According to DFT-PBEsol, Ru3SiO8 (space group Immm) has a net magnetization of 0.11 μB per atom.

According to r²SCAN+U, CoLu₂MoO₆ (space group P2₁/m) has a net magnetization of 0.00 μB per atom.

According to DFT-r2SCAN, InScTe₂ (space group R-3m) has a net magnetization of 0.00 μB per atom.

At the DFT-r2SCAN level, IK₅O₆ (space group P31m) shows a net magnetization of 0.00 μB per atom.

According to DFT-PBE, KBF4 (space group F-43m) has a net magnetization of 0.00 μB per atom.

According to r²SCAN+rVV10, TaSeS (space group P-3m1) (remark: the magnetic order is undecided) has a net magnetization of 0.25 μB per atom.

According to DFT-HSE06, langasite-type Ba₃O₁₄P₂TeZn₃ has a net magnetization of 0.00 μB per atom.

According to DFT-PBE, As₂CNb₃ (space group P6₃/mmc) has a net magnetization of 0.00 μB per atom.